Simulation summary

According to r²SCAN, Th(HSO₄)₂(SO₄) (P-1, No. 2) has a second-order elastic constant C45 of -3.1 GPa, a second-order elastic constant C46 of -3.2 GPa and a second-order elastic constant C56 of 1.5 GPa.
According to r2SCAN+rVV10, BaAgScTe₂Se (Cmcm, No. 63) has a second-order elastic constant C11 of 85.7 GPa, a second-order elastic constant C12 of 31.7 GPa, a second-order elastic constant C13 of 28.9 GPa, a second-order elastic constant C22 of 68.6 GPa, a second-order elastic constant C23 of 31.5 GPa and a second-order elastic constant C33 of 90.8 GPa.
According to r²SCAN, ScTiNiSi2 (C2/m) has a second-order elastic constant C46 of 16.9 GPa.
According to r²SCAN, AgAu₈Zn₂ (C2/m, No. 12) has a second-order elastic constant C11 of 161 GPa, a second-order elastic constant C12 of 135 GPa, a second-order elastic constant C13 of 111 GPa, a second-order elastic constant C22 of 168 GPa, a second-order elastic constant C23 of 130 GPa and a second-order elastic constant C33 of 170 GPa.
According to r²SCAN, Y2Ni3IrGa4 (P-4m2) has a second-order elastic constant C11 of 179 GPa, a second-order elastic constant C12 of 92.7 GPa, a second-order elastic constant C13 of 116 GPa, a second-order elastic constant C33 of 168 GPa, a second-order elastic constant C44 of 51.3 GPa and a second-order elastic constant C66 of 49.1 GPa.
According to r2SCAN+rVV10, C4H7N5O (P-1) has a second-order elastic constant C45 of -3.5 GPa, a second-order elastic constant C46 of 5.8 GPa and a second-order elastic constant C56 of 2.0 GPa.
According to r²SCAN, Cu₃Se₂S (Cmcm, No. 63) has a second-order elastic constant C11 of 117 GPa, a second-order elastic constant C12 of 86.8 GPa, a second-order elastic constant C13 of 29.9 GPa, a second-order elastic constant C22 of 129 GPa, a second-order elastic constant C23 of 43.5 GPa and a second-order elastic constant C33 of 139 GPa.
At the r²SCAN level, HfZr2Ni3PdAs4 (Pm) shows a second-order elastic constant C11 of 206 GPa, a second-order elastic constant C12 of 99.3 GPa, a second-order elastic constant C13 of 96.4 GPa, a second-order elastic constant C22 of 224 GPa, a second-order elastic constant C23 of 110 GPa and a second-order elastic constant C33 of 254 GPa.